DFT results

Cu(H$_3$PO$_4$)$_2$(H$_2$PO$_4$)$_2$ in No. 2 by r2SCAN+U+rVV10 -> magnetization M 0.00 Bohr magnetons per atom